DFT-r2SCAN predicts that Ta3Co3GaSiAs (No. 21) has a unit cell volume of 538.6 Å³ and a number of atoms in the cell of 36.

DFT-r2SCAN gives La6Zn4AlGa (No. 139) a cell volume V of 641.9 Å³ and a number of formula units Z of 2.

mBEEF predicts that Rb3WO3F3 (No. 146) has a volume of the conventional unit cell (hexagonal axes) of 587.8 Å³ and a number of atoms in the cell of 30.

DFT-PBEsol predicts that Cr3Cu (No. 65) has a unit cell volume (8 atoms) of 89.81 Å³.

DFT-r2SCAN predicts that Sc4AuSe3 (No. 13) has a unit cell volume of 333.1 Å³ and a number of formula units Z of 2.

DFT-r2SCAN predicts that Ga5Al2P3Sb4 (R3m) has a unit cell volume (hexagonal axes, Z = 3) of 1056 Å³.

DFT-PBEsol gives AgBiO2 (No. 99) a unit cell volume (Z = 1) of 59.57 Å³ and a volume per atom of 14.89 Å³.

DFT-PBEsol gives copper tantalum selenide (No. 215) a volume of the conventional unit cell (8 atoms) of 175.8 Å³.

r2SCAN+D3(BJ) predicts that CH4N2Se (No. 113) has a unit cell volume (16 atoms) of 219.0 Å³.

optPBE-vdW gives Mg2Cu3Sb (P-3m1) a cell volume V of 102.3 Å³ and a number of atoms in the cell of 6.

DFT (LDA) predicts that Li3PSe3S (No. 8) has a conventional cell volume (16 atoms) of 329.1 Å³ and a volume per atom of 20.57 Å³.

DFT-HSE06 predicts that GaAl6P3As4 (No. 12) has a conventional cell volume (Z = 2) of 485.0 Å³.

PET-OMat-S (machine-learned potential) predicts that MnFePt6 (No. 123) has a unit cell volume (Z = 1) of 120.2 Å³.

r2SCAN+D3(BJ)-ATM predicts that Pd2AgAl (No. 123) has a volume of the unit cell of 59.60 Å³ and a number of atoms in the cell of 4.

DFT-r2SCAN predicts that CaGaIn5 (P4/mmm) has a unit cell volume (Z = 1) of 180.1 Å³.

DFT (LDA) gives Ga3P2As (No. 156) a unit-cell volume (6 atoms) of 123.1 Å³.

DFT-r2SCAN gives cubic spinel zinc indate a volume of the conventional unit cell (56 atoms) of 711.2 Å³.

PET-OMat-S+D3(BJ) (machine-learned potential) gives Al2SSeTe (No. 8) a cell volume of 255.5 Å³ and a number of atoms in the cell of 10.

DFT-PBEsol gives GeSnSSe (No. 160) a unit cell volume (hexagonal axes) of 273.4 Å³ and a number of atoms in the cell of 12.

DFT-r2SCAN predicts that NiAu3 (No. 123) has a cell volume of 62.89 Å³, a number of atoms in the cell of 4 and a volume per atom of 15.72 Å³.

r2SCAN+D4 gives (C4H4N2)(C2Cl2) (No. 47) a cell volume V (14 atoms) of 338.0 Å³ and a volume per atom of 24.14 Å³.

r2SCAN+rVV10 predicts that InGaS2 (No. 31) has a unit-cell volume of 175.8 Å³ and a number of formula units Z of 2.

DFT-PBEsol predicts that MnTe (P63/mmc) has a unit-cell volume (4 atoms) of 85.95 Å³.

DFT-HSE06 predicts that NaSc2SbO6 (R3) has a unit cell volume (hexagonal axes) of 366.2 Å³, a number of formula units Z of 3 and a volume per atom of 12.21 Å³.

r2SCAN+rVV10 predicts that YRhGaSb3 (P3m1) has a volume of the unit cell (Z = 13) of 1906 Å³.

DFT-HSE06 gives Hg4SSe2Te (No. 115) a cell volume V of 239.6 Å³ and a number of atoms in the cell of 8.

PET-OMat-S (machine-learned potential) predicts that K2Na2SeTe (P4mm) has a unit cell volume of 196.9 Å³ and a number of formula units Z of 1.

DFT-r2SCAN predicts that BeSi2As2 (No. 141) has a unit cell volume of 384.4 Å³ and a number of formula units Z of 4.

DFT-r2SCAN gives K5AuI4 (No. 139) a unit cell volume of 866.2 Å³ and a number of formula units Z of 2.

MACE-MPA-0 (machine-learned potential) predicts that CoFe2 (Cmmm) has a cell volume of 140.6 Å³, a number of atoms in the cell of 12 and a volume per atom of 11.72 Å³.

SevenNet-l3i5+D3(BJ) (machine-learned potential) predicts that lithium silicofluoride (No. 150) has a cell volume V (27 atoms) of 267.9 Å³.

optB86b-vdW predicts that TaCuAl2 (No. 139) has a volume of the conventional unit cell (8 atoms) of 123.1 Å³.